First-principles data

tetragonal YBi2 (I4/mcm) was studied in r²SCAN+rVV10, where its resistivity–mean free path product along the worst axis equals 388 ×10⁻¹⁶ Ω m². orthorhombic Y3Ag4Zn2 (Amm2) was studied in r²SCAN, where its resistivity–mean free path product along the worst axis equals 21.8 ×10⁻¹⁶ Ω m². Within r²SCAN, orthorhombic Sc2Ir2Ga (Immm) is found to have a resistivity–mean free path product along the worst axis of 26.3 ×10⁻¹⁶ Ω m². tetragonal ZrRh5Ga4 (P4/mmm) was studied in r²SCAN, where its resistivity–mean free path product along the worst axis equals 26.9 ×10⁻¹⁶ Ω m². tetragonal Y4Rh2Zn (P4/mmm) was studied in r²SCAN, where its resistivity–mean free path product along the worst axis equals 15.1 ×10⁻¹⁶ Ω m². PdUSe3 (Pnma) was studied in r²SCAN, where its resistivity–mean free path product along the worst axis equals 956 ×10⁻¹⁶ Ω m² and its spin polarization of the current equals 22 %. Within r²SCAN, FePd8Ga2 (C2/m) is found to have a resistivity–mean free path product along the worst axis of 15.8 ×10⁻¹⁶ Ω m² and a spin polarization of the current of 46 %. Y2Pd2B2CN (P4mm) was studied in r²SCAN, where its resistivity–mean free path product along the worst axis equals 15.6 ×10⁻¹⁶ Ω m². rhombohedral ZnZr4S8 (R-3m) was studied in r²SCAN, where its resistivity–mean free path product along the worst axis equals 42.7 ×10⁻¹⁶ Ω m². Within r²SCAN, tetragonal ZrMnIn5 (P4/mmm) is found to have a resistivity–mean free path product along the worst axis of 32.7 ×10⁻¹⁶ Ω m². Within r²SCAN+U+rVV10, triclinic Ag2CrBr6 (P-1) is found to have a resistivity–mean free path product along the worst axis of 468 ×10⁻¹⁶ Ω m² and a spin polarization of the current of 97 %. YCo2Ni (R-3m) was studied in r²SCAN, where its resistivity–mean free path product along the worst axis equals 73.8 ×10⁻¹⁶ Ω m².